First-principles data

Task: estimate the r²SCAN+rVV10 result for NaCl-type CdSe.
Answer: volume of the unit cell 181.1 Å³ and number of atoms in the cell 8

Task: estimate the vdW-DF-C09 result for As1 Cd1 P1 Si1 in I2_12_12_1, orthorhombic.
Answer: volume of the conventional unit cell (16 atoms) 364.9 Å³ and volume per atom 22.81 Å³

Task: estimate the r2SCAN meta-GGA result for the Mg-Rh-Ni-Au compound Mg4Rh2NiAu in R-3m, rhombohedral.
Answer: cell volume V (hexagonal axes, 24 atoms) 357.7 Å³ and volume per atom 14.90 Å³

Task: estimate the r2SCAN meta-GGA result for RbMn5S8 (rubidium manganese sulfide) in P1, triclinic.
Answer: volume of the unit cell (Z = 1) 279.9 Å³

Task: estimate the DFT (PBEsol) result for ZnMoO4·H2O in P-1, triclinic.
Answer: unit cell volume (Z = 2) 208.4 Å³

Task: estimate the MACE-MPA-0 (machine-learned potential) result for Mg4 S1 Se3 in Pm, monoclinic.
Answer: unit cell volume (8 atoms) 209.6 Å³ and volume per atom 26.20 Å³

Task: estimate the PET-OMAD-S+D3(BJ) (machine-learned potential) result for Ne in Fm-3m.
Answer: cell volume V (4 atoms) 83.55 Å³

Task: estimate the PBE+D3 result for H1 I3 K4 in P4/mmm, tetragonal.
Answer: unit cell volume 325.5 Å³ and number of formula units Z 1

Task: estimate the r2SCAN meta-GGA result for HfZrC2 (hafnium zirconium carbide) in R-3m, rhombohedral.
Answer: volume of the conventional unit cell (hexagonal axes) 153.4 Å³, number of atoms in the cell 12 and volume per atom 12.78 Å³

Task: estimate the HSE12s+SOC result for the Lu-Zn-Ni compound Lu2ZnNi2 in Immm, orthorhombic.
Answer: unit cell volume 176.6 Å³, number of formula units Z 2 and volume per atom 17.66 Å³

Task: estimate the DFT (PBEsol) result for the Ta-Cu-Pd compound Ta6CuPd3 in Amm2, orthorhombic (remark: doubtful: it relaxed to a cell whose proportions differ from the given one's by over 8%).
Answer: cell volume (Z = 2) 322.1 Å³

Task: estimate the TM result for Y4Ti3O12 in R-3.
Answer: unit cell volume (hexagonal axes, 57 atoms) 645.7 Å³ and volume per atom 11.33 Å³